Calculated properties

CoP$_3$ (No. 204), oxygen incorporated on the phosphorus sublattice by r2SCAN with HSE06 band edges -> transition level ε(0/-1) measured from the VBM 0.01 eV, transition level ε(0/-1) measured down from the CBM 0.18 eV
Cu$_3$MgS$_8$ (No. 148) by r2SCAN meta-GGA -> lowest of the three principal plasma energies 3.06 eV, intermediate-to-maximum principal plasma frequency ratio 1, α$_{sol}$ (flat surface) 61 %, visible light transmittance of a film 10 nm thick 84 %, localised surface plasmon Q factor (−ε$_1$/ε$_2$) for 633 nm light 0.00, 633 nm reflectivity 7 %
Sr2Ag3In6 (P-62m), (10-10) surface, 21.9 Å film by AM05 (remark: doubtful) -> near-Fermi-level density of states (DOS, window half-width ≈ 0.2 eV) 0.384 states/eV per atom
a-Al$_2$SiO$_5$, potassium interstitial, mean across sites by r2SCAN meta-GGA (remark: the same calculation in HSE06 failed its lab check; a learned potential made the glass) -> transition level ε(+1/0) measured from the VBM 4.37 eV
Ga$_3$AlN$_3$As (No. 156) by BLYP -> cell volume per atom 15 Å³ per atom
LaSe$_2$ (No. 129) by HSE06 hybrid DFT -> near-Fermi-level density of states (DOS, window half-width ≈ 0.2 eV) 0.130 states/eV per atom
SrNi$_3$Si$_2$ (No. 194) by r2SCAN meta-GGA -> ħω_p 5.21 eV, RMS Fermi velocity 5.87 ×10⁵ m/s, ρ$_{0λ}$ product 11.7 ×10⁻¹⁶ Ω m², minimum plasma frequency 0.74 eV, plasma frequency along the direction where it is highest 6.36 eV, electrical resistivity times electron mean free path (ρ·λ) for transport along the best axis 7.89 ×10⁻¹⁶ Ω m²
Nb4SSe6Te (Cm) by TASK -> near-Fermi-level density of states (DOS, window half-width ≈ 0.4 eV) 0.577 states/eV per atom
CaLaPt$_2$In$_4$ (No. 38) by r2SCAN meta-GGA -> ħω_p 3.74 eV, RMS Fermi velocity 5.09 ×10⁵ m/s, ρ$_{0λ}$ product 19.7 ×10⁻¹⁶ Ω m², minimum plasma frequency 3.55 eV, plasma frequency along the direction where it is highest 3.92 eV, electrical resistivity times electron mean free path (ρ·λ) for transport along the best axis 17.9 ×10⁻¹⁶ Ω m²
C$_{51}$H$_{33}$Cl$_3$O$_4$S$_4$ (No. 1), pressure: 2 GPa by LMBJ -> theoretical direct band gap 3.228 eV
Ba6SnNb4O18 (R-3m), at 600 K by r2SCAN meta-GGA -> a-axis phonon thermal conductivity κ$_{ph}$ 2.0 W/(m K), lattice thermal conductivity along [010] 2.0 W/(m K), κ$_{lat}$ (c axis) 1.4 W/(m K)
Ba$_2$MgH$_6$ (No. 164) by DD-r2SCANH with spin-orbit coupling -> DD-r2SCANH minimum direct gap minus fundamental gap 0.09 eV
L12 ScRh$_3$ by HSE06 hybrid DFT -> lowest optical phonon frequency at Γ (imaginary shown as negative) 168.1 cm^-1
Ba$_2$NiZrS$_5$ (No. 36) by r2SCAN+rVV10 -> band-gap shift per unit pressure -50.1 meV/GPa, theoretical dE_g/d ln V 2.40 eV, theoretical direct-gap volume deformation potential a$_V$ 2.00 eV, d ln μ/d ln V of the magnetic moment μ 0.24, bulk modulus B 47.9 GPa
La$_2$YO$_3$ (No. 164) by r2SCAN meta-GGA -> ⟨q$_{Bader}$⟩(La) 1.28 e, ⟨q$_{Bader}$⟩(Y) 1.94 e, ⟨q$_{Bader}$⟩(O) -1.50 e
HfOS (No. 198), electrons by HSE06 with spin–orbit coupling -> thermopower at 600 K for a doping level of 1e+18 cm⁻³ -716 μV K⁻¹, thermopower at 600 K for a doping level of 1e+19 cm⁻³ -517 μV K⁻¹, thermopower at 600 K for a doping level of 1e+20 cm⁻³ -322 μV K⁻¹, thermopower at 600 K for a doping level of 1e+21 cm⁻³ -139 μV K⁻¹